TiVMnFe (F-43m) was studied in r2SCAN, where its 3d-projected electron count per Fe site in the occupied bands equals 6.8 and its DOS-weighted average of E − E_F over occupied Fe 3d states equals -2.58 eV. Within r2SCAN, Al5C3N (P63/mmc) is found to have a heat of formation of -0.5 eV per atom. Zr2MoAu (P4/mmm) was studied in HSE06, where its calculated energy band gap equals 0.0 eV. EuAuZn2Ge (I4mm) was studied in PBEsol (remark: without LO-TO splitting), where its top zone-centre optical mode equals 213 cm⁻¹. A neutral missing arsenic atom in TbAgAs2 (Pnma) (Wyckoff 4c, x = 0.0, y = 0.25, z = 0.71, arsenic-rich) was studied in r2SCAN, where its unrelaxed E_form equals 1.31 eV and its change in total magnetic moment excluding 4f moments equals 0.0 μ_B. Within r2SCAN, YCu8Ga4 (I4/mmm) is found to have a CIE L* of 82, an a* coordinate in CIELAB color space of 0.00, a b* coordinate in CIELAB colour space of 8 and a C* of 8. Within GW (G0W0@r²SCAN), β-Ni2As2O7 (C2/m) is found to have a calculated energy band gap of 4.4 eV. Free holes in CuGa5S8 (P-42m) was studied in HSE06 with spin–orbit coupling, where its maximum S²σ/τ at 300 K equals 20 ×10¹⁰ W/(m K² s), its maximum S²σ/τ at 600 K equals 40 ×10¹⁰ W/(m K² s) and its maximum S²σ/τ at 900 K equals 49 ×10¹⁰ W/(m K² s).